Computed values

formula	symmetry	system	theory	longitudinal modulus, as AMSET was given it [GPa]
BaCaGa4O8	Imm2	temperature: 300, carriers: electrons, doping: 19	r2SCAN	151
chalcopyrite silver aluminium telluride	-	temperature: 600, bands: hse06, carriers: holes, doping: 19	strained cells' stresses (r²SCAN+rVV10)	73
Cd2GeTe4	I-4	temperature: 600, bands: hse06, carriers: electrons, doping: 19	strained cells' stresses (r²SCAN+rVV10)	53
ZnTeO4	P2/c	-	strained cells' stresses (r²SCAN)	237
MgSb2	I4122	-	strained cells' stresses (r²SCAN)	52
Cu2MgGeTe4	I-42m	-	strained cells' stresses (r²SCAN+rVV10)	81
CuBe2GaS4	I-42m	-	strained cells' stresses (r²SCAN)	162